DFT results

1. tetragonal H8N2IBr (P4mm): HSE06+D3 unit cell volume (12 atoms) 152.5 Å³